Computed values

compound & symmetry & case & functional & adsorption energy of H by r2SCAN [eV] & adsorption energy of S by r2SCAN [eV] & adsorption energy of H less that of S by r2SCAN [eV] \\
\hline
RhPtP4 & P21/c & slab: large & r²SCAN & -0.71 & -0.61 & -0.10 \\